First-principles data

Task: estimate the DFT (PBEsol) result for LiAuO2 (lithium gold oxide) (space group C2/m, No. 12) (remark: doubtful).
Answer: hole mass (harmonic mean over directions) 1.661 m_e

Q: What does rSCAN give for CuAgZnSiS4 (space group I-4, No. 82)?
A: The hole mass (harmonic mean over directions) is 0.584 m_e.

Task: estimate the HLE16 result for Ca2VO3 (calcium vanadium oxide) (space group Immm, No. 71) (remark: doubtful).
Answer: hole mass (harmonic mean over directions) 9.073 m_e

Q: What does r2SCAN meta-GGA give for Rb3HCl2 (space group P-3m1, No. 164) (remark: doubtful)?
A: The hole mass (harmonic mean over directions) is 7.540 m_e.

Q: What does HSE06 hybrid DFT give for yttrium niobate (space group I41/amd, No. 141)?
A: The hole mass (harmonic mean over directions) is 1.521 m_e.

Q: What does r2SCAN meta-GGA give for Ag2AlGaO4 (space group R-3m) (2 + 2 superlattice) (remark: doubtful)?
A: The hole mass (harmonic mean over directions) is 0.842 m_e.

Q: What does AM05 give for BaPb2F6 (space group Immm) (remark: doubtful)?
A: The hole mass (harmonic mean over directions) is 2.885 m_e.

Q: What does r2SCAN meta-GGA give for tin sesquiselenide (space group C2/c, No. 15) (remark: doubtful: the gap is so narrow that the bands may be inverted)?
A: The hole mass (harmonic mean over directions) is 0.334 m_e.

Q: What does DFT (PBEsol) give for Sc6UO12 (space group R-3)?
A: The hole mass (harmonic mean over directions) is 2.151 m_e, the shear modulus (Hill average) is 68.70 GPa, the Young's modulus (Hill average) is 181.1 GPa, the elastic constant C11 is 255.6 GPa and the elastic constant C12 is 137.1 GPa.

Task: estimate the DFT (PBEsol) result for Ba3SrTa2S9 (barium strontium tantalum sulfide) (space group P-3m1, No. 164).
Answer: hole mass (harmonic mean over directions) 0.703 m_e, shear modulus (Hill average) 22.28 GPa, Young's modulus (Hill average) 57.99 GPa, elastic constant C11 91.95 GPa and elastic constant C12 34.89 GPa

Q: What does DFT-LDA give for C18H16N4O2 (space group P-1) (at 6 GPa) (remark: doubtful)?
A: The hole mass (harmonic mean over directions) is 2.747 m_e.

Task: estimate the r2SCAN meta-GGA result for ordered RbCl0.8I0.2 (space group C2/m, No. 12) (remark: doubtful).
Answer: hole mass (harmonic mean over directions) 1.999 m_e